| compound | space group | theory | unit-cell volume [Å³] | number of atoms in the cell |
|---|---|---|---|---|
| beryllium sulfide BeS | P-3m1 | HSE06+D3 | 63.00 | 4 |